Simulation summary

LiNbO3-type SnZnO3 in R3c, palladium atom occupying a zinc lattice site, sublattice concentration 1/8 | optB88-vdW | net spin moment of the cell 1.971 μB | largest spin moment on one atom 1.185 μB
KI(100) (Fm-3m)/RbSmS2(0001) (R-3m) | r2SCAN+rVV10 with HSE06 band edges (remark: 4f levels left out) | valence offset (film less substrate) -2.14 eV | conduction offset (film less substrate) -0.517 eV